Calculated properties

crystal & space group & system & method & remark & result & experimental value \\
\hline
CaRh2As2 & P4/nmm & - & DFT-r2SCAN & - & Ca 3d projected DOS at the Fermi level (states/eV per Ca atom) 0.29; Rh 4d projected DOS at the Fermi level (states/eV per Rh atom) 0.66; As 4s projected DOS at the Fermi level (states/eV per As atom) 0.062; As 4p projected DOS at the Fermi level (states/eV per As atom) 0.36 & - \\
orthorhombic RbNa$_2$Sn$_2$Cl$_7$ & Imm2 & - & r²SCAN+rVV10 & - & band center ε_3p − E$_{VBM}$ of occupied Cl states -3.34 eV & - \\
Rb2Ag2NpSe4 & C2/m & - & r²SCAN+rVV10 & - & magnitude of the Np spin magnetic moment with spin-orbit coupling 2.93 μ_B & - \\
triclinic BaCu(SeO$_4$)$_2$ & P$\bar{1}$ & - & DFT-r2SCAN & - & closest Se–O contact distance 1.63 Å; closest Cu–O contact distance 1.98 Å; closest Ba–O contact distance 2.90 Å & - \\
tetragonal SnBi$_4$Sb$_4$Se & I4 & - & r²SCAN+rVV10 & - & spectral bandwidth of optical hyperbolicity 0.10 eV; chroma 1; lightness L* 92; a* value 0.00; b* component in CIE L*a*b* color space 0.0; fraction of incident solar radiation absorbed by a flat surface 23 % & - \\
La3Mg2Pd3 & P63/mcm & - & DFT-r2SCAN & - & mean interband ε″ (800–2500 nm) 44 & - \\
γ-calcium orthogermanate & - & - & Boltzmann equation in r²SCAN & - & r2SCAN BTE coherent share of κ$_{lat}$ at 300 K 5.39 %; ratio of κ$_L$ in the most conductive direction to that in the least conductive at 300 K (Boltzmann transport, r²SCAN) 1.57; worst-direction phonon thermal conductivity k$_{ph}$ at 300 K (Boltzmann transport, r2SCAN) 5.14 W m⁻¹ K⁻¹; mean relative phonon linewidth at 300 K (r2SCAN) 1.6 %; r2SCAN direction-averaged lattice thermal conductivity κ$_L$ at 300 K 7.06 W m⁻¹ K⁻¹ & Ca2GeO4 (cunyite, Pnma): thermal conductivity 0.03 W/(cm K) (298 K, Cr4+-doped laser crystal) \\
rhombohedral CsRbSn$_2$O$_3$ & R$\bar{3}$m & - & DFT (LDA) & - & stiffness matrix element C13 5.85 GPa; stiffness matrix element C33 41.85 GPa; stiffness matrix element C44 16.13 GPa; Voigt-Reuss-Hill Poisson ratio ν$_{VRH}$ 0.192; speed of sound (longitudinal, polycrystalline) 3.455 km s⁻¹; polycrystalline transverse sound velocity 2.132 km s⁻¹ & - \\
monoclinic C$_6$H$_{18}$Si$_2$Se & C2/c & - & r²SCAN+D3(BJ) & - & computed E$_{gap}$ 4.77 eV & - \\
orthorhombic Mg$_6$Rh$_5$Bi & Immm & - & DFT-r2SCAN & - & worst-axis ρ$_{0λ}$ 26.9 ×10⁻¹⁶ Ω m² & - \\
tetragonal Fe$_2$PtMnNi$_4$ & P4/mmm & - & DFT-PBEsol & - & cell volume per atom 11.5 Å³/atom & - \\
Ba3Pd4Zn2 & C2/m & - & DFT-r2SCAN & - & V$_{zz}$ at the Zn nucleus 7.50 ×10²¹ V/m²; Zn quadrupolar asymmetry parameter η$_Q$ 0.44; magnitude of the Zn quadrupole coupling constant 22.1 MHz; maximum zinc nuclear quadrupole resonance (NQR) frequency 6.41 MHz & - \\
monoclinic Cs$_2$NpO$_2$F$_4$ & C2/m & - & r²SCAN+U & - & fully spin-polarised energy range at the top of the valence band 0.46 eV; spin splitting between the conduction band edges 0.30 eV & - \\
monoclinic Ba$_2$ThUS$_6$ & P2$_1$/c & - & r²SCAN+rVV10 & - & occupation n_5f per U atom 2.9; band center ε_5f − E$_{VBM}$ of occupied U states -0.88 eV; occupation n_3p per S atom 4.8; band center ε_3p − E$_{VBM}$ of occupied S states -2.69 eV & - \\
SrZn5P4 & P-3m1 & - & SOGGA & - & formation energy per atom -0.34 eV/atom & - \\
Bi2Se2S & Pnma & (301) surface & r²SCAN+rVV10 & - & surface energy γ 0.33 J/m² & - \\
Ba3Pd2Zn4 & C2/m & - & DFT-r2SCAN & - & plasma frequency 3.16 eV; rms electron group velocity at E$_F$ 4.11 ×10⁵ m/s; product of resistivity and mean free path 22.5 ×10⁻¹⁶ Ω m²; lowest Drude plasma frequency 2.29 eV; ω$_p$,max 3.76 eV; resistivity–mean free path product along the best axis 17.9 ×10⁻¹⁶ Ω m² & - \\
trigonal GeC (germanium carbide) & P3m1 & at a pressure of 20 GPa & GW (G0W0@PBE) & - & computed minimum direct energy gap 4.330 eV & - \\
monoclinic Cd$_4$SnGeO$_8$ & C2/m & - & DFT-HSE06 & without LO-TO splitting & maximum zone-center phonon frequency (no LO-TO splitting) 648 cm-1 & - \\
triclinic KI$_4$ & P1 & - & r²SCAN+rVV10 & - & imaginary part of the dielectric constant due to interband transitions at 0.5 eV 0.72; imaginary part of the dielectric constant due to interband transitions at 0.75 eV 0.69; imaginary part of the dielectric constant due to interband transitions at 1 eV 1.0; imaginary part of the dielectric constant due to interband transitions at 1.25 eV 1.1; imaginary part of the dielectric constant due to interband transitions at 1.5 eV 1.2; imaginary part of the dielectric constant due to interband transitions at 2 eV 1.7 & - \\
rhombohedral LaY$_2$Ir$_9$ & R$\bar{3}$m & - & DFT-r2SCAN & - & cell volume per atom 17.8 Å³/atom & - \\
triclinic GeAs$_2$O$_7$ & P$\bar{1}$ & - & DFT-r2SCAN & without LO-TO splitting & maximum zone-center phonon frequency (no LO-TO splitting) 986 cm-1 & - \\
YGa2 on ZnTe(001) & - & - & DFT-r2SCAN & - & interfacial energy σ 0.02 J/m² & - \\
tetragonal MgHg$_4$Te$_5$ & I$\bar{4}$m2 & - & r²SCAN+rVV10 & - & m$_e$* in the ab plane 0.023 m0; electron effective mass along [001] 0.033 m0 & - \\
tetragonal La$_2$Rh$_3$IrGe$_4$ & P$\bar{4}$m2 & - & DFT-r2SCAN & - & unscreened Drude plasma energy 3.93 eV; lowest of the three principal unscreened plasma energies 3.11 eV; energy of the lowest plasmon mode 14.12 eV; solar-weighted absorptance of an optically thick sample 48 %; visible light transmittance of a 10 nm film 30 %; hyperbolic bandwidth 0.00 eV & - \\
orthorhombic GaAl$_2$BAs$_4$ & Pmm2 & - & DFT-PBEsol & without LO-TO splitting & maximum zone-center phonon frequency (no LO-TO splitting) 583 cm-1 & - \\
cubic Mg$_3$Al$_2$Si$_3$O$_{12}$ & Ia$\bar{3}$d & B-on-Si substitution, under the most favorable growth conditions for the defect & r²SCAN with HSE06 band edges & further charges may be stable & defect formation energy at the valence band maximum (q = 0) 2.48 eV; defect formation energy at the valence band maximum (q = -1) 4.22 eV & - \\
monoclinic CaMo$_2$O$_7$ & P2$_1$ & - & DFT-r2SCAN & has imaginary modes & min. phonon freq. (imag. as negative) -26 cm-1; ω$_{max}$ 1009 cm-1; maximum ω$_{LO}$(Γ) 1009 cm-1 & - \\
Ba3Ta2Nb4Si4O26 & Cm & - & DFT-HSE06 & - & computed E$_{gap}$ 4.37 eV & - \\
Bi2MgMnS4Br2 & C2/m & - & DFT-r2SCAN & - & magnitude of the Mn spin magnetic moment with spin-orbit coupling 4.32 μ_B & - \\
CaSn2 & R-3m & - & DFT-HSE06 & - & density of electronic states g(E) within roughly 0.4 eV on either side of the Fermi level 0.155 states/eV per atom & - \\
C5H5ClIAs & P21/m & at 3 GPa & HSE06+D3(BJ) & - & computed minimum direct energy gap 2.961 eV & - \\